HSE run on zinc oxide, Cu-In pair (Cu_{Zn}–In_{Zn}) (remark: shallow levels aren't counted) finished: highest charge state in which the defect is stable = 1 e, lower limit of the stable charge-state range = 0 e
HSE run on silicon, As-Sb pair (As_{Si}–Sb_{Si}) (remark: shallow levels aren't counted) finished: highest charge state in which the defect is stable = 2 e, lower limit of the stable charge-state range = 0 e
HSE run on monoclinic zirconia [P21/c, monoclinic], Ga-Y pair (Ga_{Zr}–Y_{Zr}) (remark: the host may rearrange around Ga_Zr–Y_Zr(0); shallow levels aren't counted) finished: highest charge state in which the defect is stable = 0 e
HSE run on gallium nitride, As-Be pair (As_{N}–Be_{i}) (remark: shallow levels aren't counted) finished: highest charge state in which the defect is stable = 2 e
HSE run on fluorite calcium fluoride, vacancy-F pair (V_{Ca}–F_{i}) (remark: the host may rearrange around v_Ca–F_i(+2); shallow levels aren't counted) finished: highest charge state in which the defect is stable = 2 e
HSE run on anatase titanium dioxide [I41/amd, tetragonal], Y-H pair (Y_{Ti}–H_{i}) (remark: shallow levels aren't counted) finished: highest charge state in which the defect is stable = 1 e, lower limit of the stable charge-state range = 0 e
HSE run on β-Ga2O3 [C2/m], Be on Ga's site next to Ti on Ga's site (remark: the host may rearrange around Be_Ga–Ti_Ga(+2); shallow levels aren't counted) finished: highest charge state in which the defect is stable = 2 e
HSE run on zinc-blende CdTe [F-43m], Na on Cd's site next to a vacancy of Te (remark: shallow levels aren't counted) finished: highest charge state in which the defect is stable = 1 e, lower limit of the stable charge-state range = -1 e
HSE run on aluminum nitride, Be-Zr pair (Be_{Al}–Zr_{Al}) (remark: shallow levels aren't counted) finished: highest charge state in which the defect is stable = 1 e, lower limit of the stable charge-state range = -1 e
HSE run on α-quartz SiO2 [P3221], B on Si's site next to Hf on Si's site (remark: the host may rearrange around B_Si–Hf_Si(+1); shallow levels aren't counted) finished: highest charge state in which the defect is stable = 1 e
HSE run on indium phosphide, O-H pair (O_{P}–H_{i}) (remark: shallow levels aren't counted) finished: highest charge state in which the defect is stable = 2 e
HSE run on 4H-silicon carbide, Al-Be pair (Al_{Si}–Be_{Si}) (remark: shallow levels aren't counted) finished: highest charge state in which the defect is stable = 0 e, lower limit of the stable charge-state range = -3 e
HSE run on bixbyite indium oxide, substitutional Mo impurity at the In site (remark: shallow levels aren't counted) finished: highest charge state in which the defect is stable = 3 e, lower limit of the stable charge-state range = 1 e
HSE run on c-boron nitride, N vacancy (remark: v_N can rearrange into a lower defect; shallow levels aren't counted) finished: highest charge state in which the defect is stable = 3 e, lower limit of the stable charge-state range = -1 e
HSE run on baddeleyite-type hafnium oxide, C-Y pair (C_{O}–Y_{Hf}) (remark: C_O–Y_Hf(+5) has rearranged away from the named sites; C_O–Y_Hf(+5) may not be converged; shallow levels aren't counted) finished: highest charge state in which the defect is stable = 5 e
HSE run on InGaZnO4 [P2/m], W on In's site, an ordered alloy (remark: W_In(+3) may not be converged; shallow levels aren't counted) finished: highest charge state in which the defect is stable = 3 e
HSE run on diamond (carbon), B-Be pair (B_{C}–Be_{C}) (remark: shallow levels aren't counted) finished: highest charge state in which the defect is stable = 0 e, lower limit of the stable charge-state range = -2 e
HSE run on alpha-quartz germanium dioxide [P3121, trigonal], vacancy-H pair (V_{Ge}–H_{i}) (remark: v_Ge–H_i(+1) can rearrange into a lower defect; v_Ge–H_i can rearrange into a lower defect; shallow levels aren't counted) finished: highest charge state in which the defect is stable = 1 e
HSE run on gallium arsenide, Zn-vacancy pair (Zn_{Ga}–V_{Ga}) (remark: Zn_Ga–v_Ga(0) can rearrange into a lower defect; the host may rearrange around Zn_Ga–v_Ga(0); Zn_Ga–v_Ga can rearrange into a lower defect; shallow levels aren't counted) finished: highest charge state in which the defect is stable = 0 e
HSE run on zinc-blende Si0.5Ge0.5, As-vacancy pair (As_{Si}–V_{Ge}), an ordered alloy (remark: As_Si–v_Ge(0) can rearrange into a lower defect; shallow levels aren't counted) finished: highest charge state in which the defect is stable = 0 e